[PBE] VCr2N3 (R32): unit-cell volume (hexagonal axes, 18 atoms) = 148.4 Å³
[PBE] La2YLuO6 (P3m1): volume of the unit cell = 150.6 Å³, number of formula units Z = 1, volume per atom = 15.06 Å³
[r2SCAN] AuGa2PSe2 (I-4m2): cell volume V (Z = 2) = 276.8 Å³, volume per atom = 23.07 Å³
[SevenNet-l3i5 (machine-learned potential)] κ-Fe3AlC (Pm-3m): volume of the unit cell = 52.93 Å³, number of atoms in the cell = 5
[r2SCAN+rVV10] Ba2SrCaSb2O (Immm): conventional cell volume = 439.5 Å³, number of formula units Z = 2, volume per atom = 31.39 Å³
[r2SCAN] Ba3Ca4Gd3Lu3NiTe12 (R3): unit cell volume (hexagonal axes, Z = 3) = 2625 Å³
[r2SCAN+rVV10] ZnSiAsP (Cc): unit cell volume (Z = 4) = 319.4 Å³
[PBEsol] AgInSTe (I212121): cell volume = 448.4 Å³, number of atoms in the cell = 16, volume per atom = 28.03 Å³
[LDA] rocksalt zinc telluride (Fm-3m): conventional cell volume = 178.5 Å³, number of formula units Z = 4
[r2SCAN] Hf(SeO4)2 (Pnma): volume of the unit cell = 571.6 Å³, number of formula units Z = 4
[r2SCAN] Sr2PbO4 (Pbam): unit cell volume = 219.5 Å³, number of atoms in the cell = 14, volume per atom = 15.68 Å³
[r2SCAN] ZnInGaO4 (Imma): volume of the unit cell = 322.3 Å³, number of formula units Z = 4
[r2SCAN+rVV10] La3SbTe3 (Cc): unit cell volume = 901.9 Å³, number of formula units Z = 4, volume per atom = 32.21 Å³
[r2SCAN+U] SrFeVO5 (C2/c): volume of the conventional unit cell (Z = 4) = 418.6 Å³, volume per atom = 13.08 Å³
[SG4] Pt5Al7 (Amm2): conventional cell volume = 356.7 Å³, number of atoms in the cell = 24, volume per atom = 14.86 Å³
[r2SCAN] RbRu(SO4)2 (C2/m): cell volume = 345.4 Å³, number of atoms in the cell = 24
[SevenNet-l3i5 (machine-learned potential)] In4Al3GaS12 (R3): volume of the conventional unit cell (hexagonal axes) = 1216 Å³, number of formula units Z = 3
[PET-OMat-S (machine-learned potential)] GdCoBC (Cc): cell volume = 210.0 Å³, number of atoms in the cell = 16, volume per atom = 13.13 Å³
[r2SCAN+rVV10] BaCu6P2 (I4/mmm): cell volume = 282.2 Å³, number of atoms in the cell = 18
[MACE-MPA-0 (machine-learned potential)] Ti2Ta2Ru5Al (Amm2): unit-cell volume (20 atoms) = 297.6 Å³
[rigid-ion Morse (force field)] α-lithia: unit cell volume (Z = 4) = 98.82 Å³, volume per atom = 8.235 Å³
[MACE-MPA-0 (machine-learned potential)] PtCu4 (R-3m): conventional cell volume (hexagonal axes, 15 atoms) = 194.9 Å³
[r2SCAN] MgTaRh2 (P4/mmm): unit cell volume = 62.48 Å³, number of atoms in the cell = 4
[r2SCANh] chalcopyrite NaPN2: unit cell volume (Z = 4) = 170.6 Å³, volume per atom = 10.66 Å³
[r2SCAN] NiPd (R-3m): unit-cell volume (hexagonal axes) = 78.84 Å³, number of atoms in the cell = 6, volume per atom = 13.14 Å³
[PBEsol] GaAlAsSb (Pmm2): cell volume = 103.2 Å³, number of atoms in the cell = 4
[LDA] laughing gas (N2O) (Pnma): volume of the conventional unit cell = 153.5 Å³, number of formula units Z = 4
[PET-MAD-S 1.6 (machine-learned potential)] YWN3 (Pm): volume of the unit cell (Z = 1) = 76.68 Å³, volume per atom = 15.34 Å³
[PBEsol] Au2HgGeS4 (Pmn2_1): cell volume V = 357.8 Å³, number of atoms in the cell = 16
[r2SCAN] Pt2Cu3Al2 (R3m): unit-cell volume (hexagonal axes, 21 atoms) = 286.9 Å³
[r2SCAN+D4] CdSiTe3 (P-31m): volume of the unit cell = 304.0 Å³, number of formula units Z = 2
[SevenNet-l3i5 (machine-learned potential)] Co2BC (P-6m2): unit cell volume = 128.8 Å³, number of atoms in the cell = 16